{"compound": "rhombohedral Sc₃Ni₈Ge", "space_group": "R3m, #160", "method": "DFT-r2SCAN", "electronic density of states at the Fermi level N(EF) [per eV per atom]": 0.75}
{"compound": "orthorhombic MgFeAl₄", "space_group": "Pmma, #51", "method": "DFT-r2SCAN", "electronic density of states at the Fermi level N(EF) [per eV per atom]": 0.25}